Calculated properties

At the r2SCAN level, zinc thiogallate (P$\bar{4}$2m) (at 300 K) shows a median mean free path (MFP) of heat-conducting phonons of 130 nm, a thermal-conductivity-weighted median phonon group velocity of 2.8 km s⁻¹ and a median heat-carrier lifetime of 40 ps.
At the PBEsol level, ZrNbN$_{2}$ (Pmma) (on the lattice of TaNbN2) shows a room-temperature resistivity of 17.2 μΩ cm.